Calculated properties

With r2SCAN, we obtain for In substituting for Sn (next to 1 Bi and 5 Sb) in Sn5BiSb4 (space group Fmmm) (1 in 15) a density of states within about 0.4 eV of the Fermi energy of 0.474 states/eV per atom.